| Compound | Space group | Functional | Remark | Net magnetic moment [μB per formula unit] |
|---|---|---|---|---|
| monoclinic lithium niobate (LiNbO3) | P21/m | r2SCAN+rVV10 | - | 0.00 |
| cubic Mg3In | Fm-3m | PBE | - | 0.00 |
| orthorhombic Ba2MgGe2 | Cmcm | r2SCAN | - | 0.00 |
| trigonal Hf4C3Sb2 | P-3m1 | r2SCAN+rVV10 | - | 0.00 |
| RuB2P6 | P1 | r2SCAN | - | 0.00 |
| orthorhombic CaNi2Al5 | Immm | r2SCAN | - | 0.00 |
| orthorhombic Y2Mg3Ag | Pmm2 | r2SCAN | - | 0.44 |
| Fe4O5 | Cmcm | PBE+U | - | 2.00 |
| tetragonal YGa3O6 | I41/acd | r2SCAN | - | 0.00 |
| orthorhombic CoCd2 | Fddd | PBEsol | another spin order may be lower | 1.07 |
| AcRhGe3 | I4mm | r2SCAN | - | 0.00 |
| Sc4Mg3Co2 | P2/m | r2SCAN | - | 0.00 |
| tetragonal Li3Mn8O16 | P-4m2 | PBE+U | another spin order may be lower | 27.0 |
| Tl4BaSCl4 | I4/m | r2SCAN | - | 0.00 |
| tetragonal CrRh5Al4 | P4/mmm | r2SCAN | - | 0.00 |
| rhombohedral LuAuO2 | R-3m | r2SCAN | - | 0.00 |